Simulation summary

Au2 K3 Rb1 Sb2 (Pm) by r2SCAN+rVV10 → volume of the unit cell 270.4 Å³, number of formula units Z 1
Br1 F6 K3 Ni1 (P4/mbm) by r2SCAN+U → unit-cell volume 405.5 Å³, number of atoms in the cell 22, volume per atom 18.43 Å³
Cs2 Ge1 I6 Sn1 (P4/m) by PBE → unit cell volume 461.7 Å³, number of atoms in the cell 10
Eu2 Ni12 P7 (P-6) by PBE+U → unit cell volume 267.8 Å³, number of atoms in the cell 21, volume per atom 12.75 Å³